{"formula": "Zr2Ti2In", "sg": "I4/mmm, #139", "xc": "r2SCAN", "conventional cell volume (Z = 2) [Å³]": 205.0}
{"formula": "CaMg2Sb2", "sg": "P-3m1", "xc": "PET-OMat-S (machine-learned potential)", "conventional cell volume (5 atoms) [Å³]": 144.4}